At the r²SCAN level, La$_{2}$Y$_{2}$Pb$_{2}$C (I4/mmm) shows a computed band gap of 0.00 eV.
According to HSE06 + spin-orbit coupling, Ba2Cu2S3 (C2/m) has a undoped Seebeck coefficient (900 K) of -487 μV/K.
According to r²SCAN, Mo10Si5P (I422) has an absorption of a small sphere in water (400 to 700 nm) of 11 μm²/μm³ and an absorption of a small sphere in water (700 to 1350 nm) of 3.9 μm²/μm³.
At the r2SCAN with HSE06 band edges level, interstitial Sc in Sc2(CN2)3 (R-3c) (in equilibrium with the phases into which the crystal would decompose) (remark: further charges may be stable) shows a formation energy with Fermi level at valence band top (charge -3) of 15.27 eV.
At the r2SCAN+rVV10 level, C$_{8}$H$_{7}$O$_{9}$Tb (P$\bar{1}$) shows an electron density of states mass of 4.5 m_e, an effective density of conduction states at 300 K of 2.4e+20 per cm³, a distance to the next conduction band of 0.06 eV, a hole mass of 3.2 m_e, a hole density of states mass of 5.8 m_e and an effective density of valence states at 300 K of 3.5e+20 per cm³.
At the DD-r2SCANH level, Ag$_{2}$ZnSiSSe$_{3}$ (Cm) (-2.4% biaxial strain in (100), no Poisson relaxation) shows a computed band gap of 2.00 eV.
At the r2SCAN+U level, copper ferrite (P4$_{1}$22) shows an other spins edge below the valence band top of 0.02 eV and an other spins edge above the conduction band bottom of 0.95 eV.
According to HSE, Mg$_{2}$Zn$_{3}$TeS$_{4}$ (I$\bar{4}$m2) has a formation energy of -1.05 eV per atom.
At the r2SCAN+rVV10 level, Ga5P3Se3 (Pmc21) shows a density of 4.63 g/cm³, an energy above competing phases of 13 meV/atom and a cohesive energy of 3.67 eV/atom.
At the r²SCAN level, Ca$_{3}$AlN$_{3}$ (P4/mmm) (uniaxially strained by +2% along [001], zero transverse strain) shows a lowest optical phonon at the zone centre (negative if imaginary) of 119.5 cm⁻¹.
At the r²SCAN level, chalcopyrite cadmium silicon arsenide (I$\bar{4}$2d) (remark: signs depend on the cell's orientation) shows a piezoelectric strain coefficient (d14) of 2.9 pC/N and a piezoelectric strain coefficient (d36) of -2.5 pC/N.
According to PET-OMat-S (machine-learned potential), Mn$_{2}$Co$_{21}$B$_{6}$ (Fm$\bar{3}$m) (-1.5% biaxial strain parallel to (001)) has an energy relative to the unstrained cell of 5.754 meV/atom and a mean in-plane stress, positive in tension of -6.497 GPa.
According to GGA-PBEsol, RuNi$_{3}$Ge$_{2}$ (P4mm) has a volume of 12.4 Å³ per atom.
At the r²SCAN level, a dilute Ge solute in C40 TaSi2 (P6222) (remark: it replaces Si) shows a heat of solution at saturation of 0.29 eV and a change of volume of 2.3 Å³ per solute atom.
According to r²SCAN, YHfCo$_{2}$Zn (Imm2) has a field gradient Vzz (Co) of -1.13 ×10²¹ V/m², a field gradient's asymmetry (Co) of 0.44, a quadrupole coupling size (Co) of 11.5 MHz, a highest NQR line (Co) of 2.42 MHz, a field gradient Vzz (Zn) of 7.68 ×10²¹ V/m² and a field gradient's asymmetry (Zn) of 0.73.
At the PET-OMAD-S (machine-learned potential) level, PdTe$_{5}$ (P2/m) ([100], [010] shear strain component = +3.6%) shows a lowest optical phonon at the zone centre (negative if imaginary) of 62.96 cm⁻¹.
According to r²SCAN, Li$_{2}$Cd$_{5}$O$_{5}$ (C2/m) has a field gradient Vzz (Li) of -0.15 ×10²¹ V/m², a field gradient's asymmetry (Li) of 0.58, a quadrupole coupling size (Li) of 0.144 MHz and a highest NQR line (Li) of 0.076 MHz.
At the r2SCAN with HSE06 band edges level, a S vacancy in SrYAgS$_{3}$ (Pnma) (4c site at fractional coordinates (0.12, 0.25, 0.87), growth optimized for forming this defect) (remark: further charges may be stable) shows a formation energy with Fermi level at valence band top (charge +2) of 0.58 eV, a formation energy with Fermi level at valence band top (charge +1) of 1.29 eV and a formation energy with Fermi level at valence band top (charge 0) of 1.91 eV.
According to PBEsol+DMFT, ordered Zr$_{0.5}$Ti$_{0.5}$C (P$\bar{3}$m1) has a largest lasting moment of a d shell in the paramagnet of 0.000 μB, a largest instantaneous moment of a d shell of 1.491 μB and a mass enhancement of the quasiparticles of 1.049.
According to r²SCAN, InIrO$_{4}$ (P2$_{1}$/c) has a log moment slope with log volume of 1.39 and a hydrostatic bulk modulus of 199 GPa.
According to r2SCAN+SOC, the (010) surface of Ag2SbS3 (Imm2) (11.8 Å film) (remark: doubtful: the cells may differ in a second way, such as a distortion that only some of them made, so their differences needn't come from the stated change) has a surface energy of 0.27 J/m².
According to r2SCAN+rVV10, K$_{3}$CuCl$_{5}$ (Ibam) has an energy above hull of 31 meV/atom, a cohesive energy of 3.27 eV/atom and a density of 2.48 g/cm³.
According to r2SCAN+rVV10, NiV$_{2}$Se$_{4}$S$_{2}$ (C2/m) has a volume of 18.7 Å³ per atom.
According to HSE, a random mixed crystal of Ni$_{0.875}$Cu$_{0.125}$O (Fm$\bar{3}$m) has a computed band gap of 2.57 eV.